Crystal & Space group & System & Method & Remark & Result \\
\hline
orthorhombic Ge(N2H6)F6·H2O & Pnma & - & r2SCAN+rVV10 & - & m_e* along b 0.68 m_e; effective electron mass in the a direction 0.70 m_e; electron effective mass m_e* along the c direction 1.0 m_e \\
cubic SrCu5 & F-43m & - & r2SCAN & - & ħω_p (intraband, unscreened) 4.47 eV; energy of the lowest-lying plasmon 9.34 eV; −ε′/ε″ (633 nm) 0.44; solar-weighted absorptance of an optically thick sample 34 %; daylight transmittance of a 10 nm film 31 %; interband ε_2 averaged over 800–2500 nm 37 \\
Nb on 6H-SiC(000-1) & - & - & r2SCAN with HSE06 band edges & this method failed its lab check & n-type SBH 0.24 eV; p-type SBH 2.67 eV \\
monoclinic GaZrBr5 & C2/c & - & r2SCAN+rVV10 shifted to the HSE06 gap & - & long-wavelength index of refraction 2.07; high-frequency dielectric constant ε_∞ 4.27; 589 nm refractive index 2.22; birefringence in the long-wavelength limit 0.105; birefringence (λ = 589 nm) 0.186; direct-transition absorption onset at α = 1 × 10⁴ cm⁻¹ 2.70 eV \\
Cu3Sb0.75As0.25S4 & I-42m & random solid solution & HSE06 & The semilocal gap was 0.08 eV narrower at other k-points than at the end members' valleys, so the gap is too wide by about that & computed lowest direct bandgap 0.52 eV; computed E_g bowing factor 0.15 eV \\
C2H8Li2N10O3 & P-1 & - & r2SCAN+rVV10 & - & electron effective mass at 17° from the normal to the ac plane 3.7 m_e; electron effective mass at 17° from the a axis 5.4 m_e \\
YSc3O6 & P21/m & - & r2SCAN & - & largest phonon frequency in the Brillouin zone 717 cm⁻¹; highest Γ-point LO phonon wavenumber 717 cm⁻¹; mean phonon frequency 359 cm⁻¹; Debye temp. (from avg. phonon frequency) 689 K; largest phonon DOS gap 0 cm⁻¹; ZPE 66.8 meV/atom \\
LiSbF6 & R-3 & S on F's site & DD-RSH-CAM & further charges may be stable & charge-state transition level (3+/2+) referenced to the VBM 5.49 eV; charge-state transition level (3+/2+) under the CBM 7.15 eV; charge-state transition level (2+/+) referenced to the VBM 6.12 eV; charge-state transition level (2+/+) under the CBM 6.51 eV; charge-state transition level (+/0) referenced to the VBM 6.29 eV; donor ionization energy (+/0) 6.34 eV \\